DFT results

[derived from DFT (r2SCAN)] Zn2PN3 (space group Cmc21): r²SCAN bandgap before the G₀W₀ correction = 3.17 eV